crystal	space group	system	theory	remark	result
InZn2Sr2	Cmmm, orthorhombic	-	DFT (r2SCAN)	-	states at the Fermi level 0.49 per eV per atom
PdTl2F6	P-3m1, trigonal	-	r²SCAN shifted to the HSE06 gap	-	refractive index at 589 nm (across c) 2.13; refractive index at 589 nm (along c) 2.23
GaCdAsS	R3m, rhombohedral	mobile electrons	HSE06 with spin–orbit coupling	-	Seebeck coefficient at 900 K (doping 1e+18 per cm³) -338 μV/K; Seebeck coefficient at 900 K (doping 1e+19 per cm³) -160 μV/K
MnS2O6F2	P-3, trigonal	-	r²SCAN+U+rVV10	-	gap slope with pressure -44.0 meV/GPa; calculated gap slope with log volume 0.89 eV; calculated least direct gap slope with log volume 0.82 eV; log moment slope with log volume 0.00; hydrostatic bulk modulus 20.2 GPa
ZnRhDy	Pnma, orthorhombic	-	DFT (r2SCAN)	-	resistivity times mean free path along worst axis 27.6 ×10⁻¹⁶ Ω m²
GaPtV	P2_1/m, monoclinic	-	DFT (r2SCAN)	-	nearest neighbours (Pt–Ga) 2.58 Å; nearest neighbours (V–V) 2.60 Å
M'-type TaYO4	-	mobile electrons	r²SCAN with spin–orbit coupling	-	highest power factor over relaxation time (300 K) 11 ×10¹⁰ W/(m K² s); highest power factor over relaxation time (600 K) 22 ×10¹⁰ W/(m K² s); highest power factor over relaxation time (900 K) 28 ×10¹⁰ W/(m K² s)
Zr6C2O	Pnnm, orthorhombic	-	DFT (r2SCAN)	metallic, and in good metals electrons carry most of the heat	bulk over shear modulus 2.15; longitudinal sound speed 6.16 km/s; transverse sound speed 3.30 km/s; mean sound speed 3.69 km/s; Debye temperature 429 K; minimum lattice thermal conductivity 1.1 W/(m K)
ZnPd14Mn	Amm2, orthorhombic	-	DFT (r2SCAN)	-	field gradient Vzz (Mn) 2.10 ×10²¹ V/m²; field gradient's asymmetry (Mn) 0.86; quadrupole coupling size (Mn) 16.7 MHz; highest NQR line (Mn) 4.52 MHz; field gradient Vzz (Zn) -1.62 ×10²¹ V/m²; field gradient's asymmetry (Zn) 0.96
AuCoTi3	Cmcm, orthorhombic	-	DFT (r2SCAN)	metallic, and in good metals electrons carry most of the heat	bulk over shear modulus 2.40; longitudinal sound speed 4.99 km/s; transverse sound speed 2.58 km/s; mean sound speed 2.89 km/s; Debye temperature 345 K; minimum lattice thermal conductivity 0.91 W/(m K)
(H3O)Br·H2O	P21/c	-	r²SCAN+rVV10	-	calculated least direct gap 4.94 eV
Rh5Sr6O15	R32, rhombohedral	-	hybrid DFT (HSE06)	-	calculated band gap 1.54 eV
Cd2KCsP2	C2/m, monoclinic	-	DFT (r2SCAN)	-	electron effective mass 0.08 electron masses
rutile MgF2	-	Cu interstitial (Cu_i)	r²SCAN with HSE06 band edges	-	transition level above valence band (0/-1) 7.74 eV; transition level below conduction band (0/-1) 1.73 eV
GaZn2HgCu3SiTe8	P2, monoclinic	-	DFT (r2SCAN)	-	lattice thermal conductivity along c at 300 K by the Boltzmann equation in r2SCAN 2.78 W/(m K)
GaHgCsSe3	C2/c, monoclinic	temperature: 300	DFT (r2SCAN)	-	lattice thermal conductivity along c at 300 K by the Boltzmann equation in r2SCAN 0.27 W/(m K)
C14H12BrNO	P-1, triclinic	-	r²SCAN+rVV10	-	quadrupole coupling size (N) 5.09 MHz; highest NQR line (N) 4.09 MHz; field gradient Vzz (Br) 72.8 ×10²¹ V/m²; field gradient's asymmetry (Br) 0.04; quadrupole coupling size (Br) 544 MHz; highest NQR line (Br) 272 MHz
ZnSr2O2BrCl	I4mm, tetragonal	-	r²SCAN shifted to the HSE06 gap	-	refractive index at 589 nm (across c) 1.90; refractive index at 589 nm (along c) 1.91
Ga2Co2Ir2TiHf	P-4m2, tetragonal	-	hybrid DFT (HSE06)	-	magnetic moment 0.25 μB per atom
Pd2SmGe2(001) surface	I4/mmm, tetragonal	Sm-terminated, with Ge beneath	DFT (r2SCAN)	-	work function 2.67 eV
Cs2BaZn3F12	R-3m	-	DFT (r2SCAN)	-	site moments (Zn) 0.22 μB
Li6S2Se	C2/m	O substituting for S, 1 in 8	DFT (LDA)	doubtful: it includes the strain energy of another functional's geometry	substitution energy -0.69 eV
Al3IrRh2Zr3	P-62m, hexagonal	-	DFT (r2SCAN)	-	states at the Fermi level 0.61 per eV per atom
K2NiF4-type ZrBa2O4	-	Zr-on-Ba antisite (Zr_Ba), growth conditions giving the lowest defect formation energy	r²SCAN with HSE06 band edges	further charges may be stable	formation energy with Fermi level in mid gap -0.26 eV